According to GFN1-xTB (tight binding), tetragonal GeSi3C4 in No. 115 (-3% uniaxial strain along [001]) has a V/N of 11.4 A^3/atom.